Calculated properties

lutetium titanate (Lu2Ti2O7) (P21) by r²SCAN → largest longitudinal e 1.26 C/m², largest longitudinal d 4.4 pC/N, largest shear d 4.6 pC/N, size of hydrostatic d 3.3 pC/N, largest longitudinal g 16.3 mV m/N, largest thickness coupling k2 1.8 %
SnZnSr2S5 (Cmc21) by r²SCAN → largest longitudinal e 0.72 C/m², largest longitudinal d 18.8 pC/N, largest shear d 18.6 pC/N, size of hydrostatic d 12.7 pC/N, largest longitudinal g 100 mV m/N, largest thickness coupling k2 5.5 %
Al4MgS7 (Pmn21) by r²SCAN → largest longitudinal e 0.38 C/m², largest longitudinal d 8.5 pC/N, largest shear d 19.4 pC/N, size of hydrostatic d 5.4 pC/N, largest longitudinal g 108 mV m/N, largest thickness coupling k2 3.2 %
wurtzite GaP (P63mc) by r²SCAN → largest longitudinal e 0.21 C/m², largest longitudinal d 1.1 pC/N, largest shear d 1.2 pC/N, size of hydrostatic d 0.5 pC/N, largest longitudinal g 11.1 mV m/N, largest thickness coupling k2 0.2 %